[HSE] C10H16O2 [Cc, monoclinic]: computed lowest direct bandgap = 5.34 eV, computed Eg^SOC = 5.29 eV
[HSE] weberite-type La3TaO7 [Cmcm, orthorhombic]: computed lowest direct bandgap = 5.13 eV, computed Eg^SOC = 5.00 eV, computed lowest direct bandgap including spin-orbit interaction = 5.09 eV; vs observed: band gap = 4.6 eV (orthorhombic weberite)
[HSE] intermetallic RbLiTlBi [R3m, rhombohedral]: computed lowest direct bandgap = 1.14 eV, computed Eg^SOC = 0.00 eV
[GW (G0W0@r²SCAN)] Ca2BiFeO6 (calcium bismuth iron oxide) [C2/m, monoclinic]: computed lowest direct bandgap = 1.93 eV, quasiparticle weight at the valence band maximum = 0.67, renormalisation factor Z at the conduction-band minimum = 0.70
[HSE] CsK2P (cesium potassium phosphide) [Fm-3m, cubic]: computed lowest direct bandgap = 2.10 eV
[HSE06+D3] GaAs (gallium arsenide): computed lowest direct bandgap = 1.61 eV; vs observed: band gap = 1.42 eV (cubic, direct)
[HSE] Ag5Cu3(PO4)4 [C2/c, monoclinic]: computed lowest direct bandgap = 0.72 eV
[HSE] Sr2CuO2F2 [I4/mmm]: computed lowest direct bandgap = 3.25 eV
[HSE] MgZnS2 (magnesium zinc sulfide) [P-4m2, tetragonal]: computed lowest direct bandgap = 3.81 eV, computed Eg^SOC = 3.78 eV
[HSE] Fe2CrTi3(PO4)6 [P1, triclinic]: computed lowest direct bandgap = 1.54 eV
[HSE] Sr2CaSnH2 (strontium calcium tin hydride) [Cmcm, orthorhombic]: computed lowest direct bandgap = 0.71 eV, computed Eg^SOC = 0.67 eV, computed lowest direct bandgap including spin-orbit interaction = 0.67 eV
[HSE] BaTm2NiO5 (barium thulium nickel oxide) [Pnma, orthorhombic] (remark: 4f levels left out): computed lowest direct bandgap = 3.40 eV
[HSE] Cu3TeS3Cl [R3m, rhombohedral]: computed lowest direct bandgap = 1.96 eV, computed Eg^SOC = 1.74 eV, computed lowest direct bandgap including spin-orbit interaction = 1.77 eV
[r²SCAN+rVV10] C24H28N2 [P-1, triclinic]: computed lowest direct bandgap = 1.79 eV
[HSE] TlMoHBr6 [C2]: computed lowest direct bandgap = 1.17 eV
[r²SCAN+rVV10] ZrNb2SbTe6 [I4/mmm, tetragonal]: computed lowest direct bandgap = 0.52 eV
[HSE] Fr2LiTmAt6 [Fm-3m, cubic] (remark: 4f levels left out): computed lowest direct bandgap = 3.43 eV, computed Eg^SOC = 2.81 eV, computed lowest direct bandgap including spin-orbit interaction = 2.81 eV
[r²SCAN+U+rVV10] Ni2Sc5SbO12 [I212121, orthorhombic]: computed lowest direct bandgap = 3.21 eV
[HSE] YFeW2O8 [P-1]: computed lowest direct bandgap = 0.87 eV
[HSE] CsRb2Mg2Cl7 (cesium rubidium magnesium chloride) [I4/mmm, tetragonal]: computed lowest direct bandgap = 6.32 eV, computed Eg^SOC = 6.07 eV
[HSE] Sr2ScAlO5 (strontium scandium aluminum oxide) [Cmc21, orthorhombic]: computed lowest direct bandgap = 5.71 eV, computed Eg^SOC = 5.62 eV
[HSE] Rb2K3IrO6 [C2/m]: computed lowest direct bandgap = 1.37 eV
[HSE] Cu3AsSe3S [Cm]: computed lowest direct bandgap = 0.56 eV, ρ = 5.33 g/cm3, signed distance to the hull of all other phases (positive above) = 4 meV atom⁻¹